First-principles data

1. monoclinic PtSeTe in #12: r²SCAN+D3(BJ) conventional cell volume 278.2 Å³, number of formula units Z 4